Compound  Symmetry  Method  Result
monoclinic BaWF7  P21/c, #14  r2SCAN+U  elastic stiffness C44 14.1 GPa; elastic stiffness C55 9.9 GPa; elastic stiffness C66 9.3 GPa; elastic stiffness C15 3.4 GPa; elastic stiffness C25 -0.9 GPa; elastic stiffness C35 -3.8 GPa
monoclinic BiFeO3  C2/c, #15  r2SCAN+U  elastic stiffness C11 223 GPa; elastic stiffness C12 57.4 GPa; elastic stiffness C13 98.1 GPa; elastic stiffness C22 175 GPa; elastic stiffness C23 62.1 GPa; elastic stiffness C33 257 GPa
orthorhombic Au4In2SnSb  Fmmm, #69  r²SCAN  elastic stiffness C44 2.8 GPa; elastic stiffness C66 49.7 GPa
CsScH2As2O8  P-1  r²SCAN  elastic stiffness C45 -1.7 GPa; elastic stiffness C46 1.7 GPa; elastic stiffness C56 6.0 GPa
ternary skutterudite Co2Ge3Te3  -  r²SCAN  elastic stiffness C15 0.7 GPa
C12H10O2  P-1  r2SCAN+rVV10  elastic stiffness C11 27.3 GPa; elastic stiffness C12 9.3 GPa; elastic stiffness C13 7.1 GPa; elastic stiffness C22 19.8 GPa; elastic stiffness C23 9.3 GPa; elastic stiffness C33 34.8 GPa
hexagonal Ta3TeI7  P63mc, #186  r2SCAN+rVV10  elastic stiffness C11 96.9 GPa; elastic stiffness C12 24.6 GPa; elastic stiffness C13 6.6 GPa; elastic stiffness C33 33.5 GPa; elastic stiffness C44 7.7 GPa
HfZrAuN  Cmcm  r²SCAN  elastic stiffness C44 112 GPa; elastic stiffness C55 105 GPa; elastic stiffness C66 48.0 GPa
Ruddlesden-Popper Sr3Fe2O6  -  r2SCAN+U  elastic stiffness C11 186 GPa; elastic stiffness C12 126 GPa; elastic stiffness C13 66.1 GPa; elastic stiffness C33 208 GPa; elastic stiffness C44 58.6 GPa; elastic stiffness C66 101 GPa
monoclinic La2Mg3Rh2  C2/m, #12  r²SCAN  elastic stiffness C11 81.1 GPa; elastic stiffness C12 57.2 GPa; elastic stiffness C13 40.9 GPa; elastic stiffness C22 87.0 GPa; elastic stiffness C23 61.1 GPa; elastic stiffness C33 78.8 GPa
Li4ScOsO6  C2  r²SCAN  elastic stiffness C11 232 GPa; elastic stiffness C12 61.5 GPa; elastic stiffness C13 38.7 GPa; elastic stiffness C22 224 GPa; elastic stiffness C23 34.6 GPa; elastic stiffness C33 189 GPa
cubic YbCu4Cd  F-43m, #216  r²SCAN  elastic stiffness C11 151 GPa; elastic stiffness C12 82.6 GPa; elastic stiffness C44 45.5 GPa